| crystal | space group | case | theory | remark | result |
|---|---|---|---|---|---|
| Ti2FeCoAl8 | I4/mmm | - | GGA-PBEsol | - | density of states within about 0.4 eV of the Fermi level 0.470 states/eV per atom; spin polarisation near the Fermi level 9.97 %; shear modulus (Hill average) 60.06 GPa; Young's modulus (Hill average) 154.9 GPa; elastic constant C11 175.9 GPa; elastic constant C12 108.1 GPa |
| WRh₂Cu | I4/mmm | - | r2SCAN meta-GGA | - | density of states within about 0.4 eV of the Fermi level 0.448 states/eV per atom |
| GdLaON | P2/m | - | WC | - | density of states within about 0.4 eV of the Fermi level 0.317 states/eV per atom; spin polarisation near the Fermi level -18.95 %; largest spin moment on one atom 6.889 μB |
| orthorhombic CoSe2 | Pnnm | Al substituting for Co, 1 in 8 | GGA-PBEsol | - | density of states within about 0.4 eV of the Fermi level 0.677 states/eV per atom |
| rock-salt NbC | Fm3̄m | scandium dopant on a niobium site, site fraction 1/16 | GGA-PBEsol | - | density of states within about 0.4 eV of the Fermi level 0.354 states/eV per atom |
| Zr₂TiSe₆ | P3̄m1 | indium dopant on a zirconium site, site fraction 1/8 | rVV10 | - | density of states within about 0.4 eV of the Fermi level 0.306 states/eV per atom |
| NbAu₂ | P6/mmm | zirconium dopant on a niobium site, site fraction 1/9 | HSE06 hybrid DFT | - | density of states within about 0.4 eV of the Fermi level 0.264 states/eV per atom |
| Zr₂Fe₃Ni | P6₃/mmc | - | r2SCAN meta-GGA | doubtful | density of states within about 0.4 eV of the Fermi level 0.847 states/eV per atom; largest spin moment on one atom 2.509 μB |
| NbW₃S₄Se₄ | P6̄m2 | biaxial ε∥ = -3%, (0001) plane | GFN1-xTB (tight binding) | - | density of states within about 0.4 eV of the Fermi level 0.477 states/eV per atom |
| PtNi5Al6 | Pmmm | neutral Ni vacancy (site 1 of 3), 24-atom cell | GGA-PBEsol | - | density of states within about 0.4 eV of the Fermi level 0.416 states/eV per atom |
| YPdAsP | P4/nmm | - | DFT-LDA | - | density of states within about 0.4 eV of the Fermi level 0.667 states/eV per atom |
| ScHf2Al9 | P4/mmm | - | HSE03 | - | density of states within about 0.4 eV of the Fermi level 0.332 states/eV per atom |
| Pd₃Ni₃Ag₂AuSn₆ | R3 | +2% (101̄0) biaxial strain, out-of-plane dimension fixed | optPBE-vdW | - | density of states within about 0.4 eV of the Fermi level 0.390 states/eV per atom |
| half-Heusler ErNiSb | F4̄3m | silicon dopant on an antimony site, site fraction 1/8 | HSE06 hybrid DFT | - | density of states within about 0.4 eV of the Fermi level 0.180 states/eV per atom; spin polarisation near the Fermi level -7.85 %; net spin moment of the cell 24.12 μB; largest spin moment on one atom 2.987 μB |
| Ti3Pd | Pm-3n | Cd substituting for Pd, 1 in 8 | HSEsol | - | density of states within about 0.4 eV of the Fermi level 0.800 states/eV per atom |
| Mn₃Cr₅Fe₃Si₅ | R3m | biaxial ε∥ = -1.5%, (0001) plane | r2SCAN meta-GGA | doubtful: the cells may be in different spin or electronic states, so their differences needn't come from the stated change | density of states within about 0.4 eV of the Fermi level 0.418 states/eV per atom |
| Mg₂Ir₅AlB₂ | P4/mbm | neutral interstitial carbon, supercell size: 40 atoms | HSE06 hybrid DFT | - | density of states within about 0.4 eV of the Fermi level 0.169 states/eV per atom |
| Li₇Mn₅O₁₂ | P2/m | biaxial ε∥ = -3%, (100) plane | r2SCAN meta-GGA | doubtful: the run may have ended in a false, metastable or unconverged electronic or spin state | density of states within about 0.4 eV of the Fermi level 0.330 states/eV per atom; spin polarisation near the Fermi level 33.75 %; largest spin moment on one atom 3.502 μB |
| Sr₂Rh₄Sn₃Sb | P4̄m2 | neutral tin vacancy (4-fold site), supercell size: 30 atoms | HISS | - | density of states within about 0.4 eV of the Fermi level 0.401 states/eV per atom |
| MnCr | Pm3̄m | 1/1 superlattice | r2SCAN meta-GGA | doubtful | density of states within about 0.4 eV of the Fermi level 0.750 states/eV per atom; spin polarisation near the Fermi level -5.94 %; largest spin moment on one atom 3.791 μB |
| Co3GaAl3 | R-3m | In substituting for Ga, 1 in 4 | EV93 | - | density of states within about 0.4 eV of the Fermi level 0.496 states/eV per atom; spin polarisation near the Fermi level 14.37 %; net spin moment of the cell 3.308 μB; largest spin moment on one atom 0.372 μB |
| Mo₅WSi₂ | P4̄m2 | - | MS2 | - | density of states within about 0.4 eV of the Fermi level 0.462 states/eV per atom; energy of mixing from Mo3Si and W3Si in the Pm-3n structure 2.028 meV/atom |
| TiMoGe | Pnma | -1% [010] uniaxial strain | TASK | - | density of states within about 0.4 eV of the Fermi level 0.470 states/eV per atom |
| CaAuBi | R3̄m | neutral gold-on-bismuth antisite defect, supercell size: 24 atoms | vdW-DF3-opt1 | - | density of states within about 0.4 eV of the Fermi level 0.219 states/eV per atom |
| alpha-WP₂ | - | neutral phosphorus self-interstitial, supercell size: 36 atoms | BEEF-vdW | - | density of states within about 0.4 eV of the Fermi level 0.320 states/eV per atom |
| Mg4TeSeS10 | P-1 | at 1 GPa | PBEsol+D3(BJ) | - | density of states within about 0.4 eV of the Fermi level 0.256 states/eV per atom |
| Ca₅NbO₆ | C2/m | -1.2% [100] uniaxial strain | optB86b-vdW | - | density of states within about 0.4 eV of the Fermi level 0.479 states/eV per atom |
| Ba₃Sr₂CaPd₃Ag₃ | C2 | - | rev-vdW-DF2 | - | density of states within about 0.4 eV of the Fermi level 0.507 states/eV per atom |
| TiHf₂TaSe₈ | P2/m | - | r2SCAN+rVV10+SOC | - | density of states within about 0.4 eV of the Fermi level 0.341 states/eV per atom |
| CaTiSb₂ | R3̄m | zirconium dopant on a titanium site, site fraction 1/7 | r2SCAN meta-GGA | - | density of states within about 0.4 eV of the Fermi level 0.395 states/eV per atom |
| Sr2NiO3F | P4/nmm | - | DFT-LDA | - | density of states within about 0.4 eV of the Fermi level 0.408 states/eV per atom; spin polarisation near the Fermi level 0.64 %; largest spin moment on one atom 0.586 μB |
| AgAl₅ | P4/mmm | gallium dopant on an aluminum site (site 1 of 3), site fraction 1/20 | r2SCAN+SOC | - | density of states within about 0.4 eV of the Fermi level 0.348 states/eV per atom |